Simulation summary

[r2SCAN+rVV10] amorphous C65B28H7 at 3.063 g/cm³ (remark: a learned potential made the glass; the glass is under strong stress; this method failed its lab check; its conductivities tend to be low): κAF at 300 K = 2.05 W/(m·K), coefficient of thermal diffusivity at 300 K = 0.884 mm²/s
[r2SCAN+rVV10] C19H38O7 (space group P1): E above hull = 84 meV atom⁻¹, atomisation energy per atom = 4.37 eV atom⁻¹, ρ = 1.38 g/cm^3
[DFT (r2SCAN)] Ba13Mg2 (space group P-1): average atomic basin volume of barium from Bader analysis = 59.4 Å³, average atomic basin volume of magnesium from Bader analysis = 67.9 Å³
[DFT (r2SCAN)] CaSi6N8 (space group Imm2) (remark: signs depend on the cell's orientation): SHG tensor component d33 = 2.70 pm/V, SHG tensor component d32 = -1.83 pm/V, SHG tensor component d31 = 0.27 pm/V
[DFT (r2SCAN)] HfNi12Zn2Ga (space group P4/mmm): relative change in magnetic moment per unit volumetric strain, (dM/M)/(dV/V) = 1.04, modulus of hydrostatic compression = 196 GPa
[DFT (r2SCAN)] N2 Sn1 (space group Pa-3): square root of the per-axis mean-square displacement (MSD) of Sn at 298 K = 0.050 Å, square root of the per-axis mean-square displacement (MSD) of N at 298 K = 0.058 Å
[r2SCAN+rVV10] Br6 Co1 Mn2 (123) (space group Pnnm): surface energy per unit area = 0.28 J/m2
[r2SCAN+rVV10] C8H16CdCl4N6 (space group P-1): shortest N–H bond length = 1.03 Å, shortest C–H bond length = 1.09 Å, N–N nearest-neighbor distance = 1.30 Å, shortest C–N bond length = 1.32 Å, shortest H–Cl bond length = 2.19 Å, shortest Cd–Cl bond length = 2.54 Å
[r2SCAN+rVV10] ordered SrI0.5Br1.5 (space group R-3m): calculated minimum direct band gap = 4.52 eV, calculated energy gap including spin-orbit interaction = 4.35 eV
[DFT (r2SCAN)] Fe1 Ni14 V1 (space group P4/mmm): volume = 10.7 Å3/atom
[DFT (r2SCAN)] Au1 S6 Ti3 (space group R-3): calculated energy gap including spin-orbit interaction = 0.00 eV
[DFT-PBEsol] Ag3 Nb1 Se1 Te3 (space group R3m): E_f = -0.25 eV atom⁻¹